{"compound": "Co6CrW", "space_group": "Pmm2, no. 25", "method": "PBEsol+DMFT", "γ [mJ/(mol K²)]": 47.944}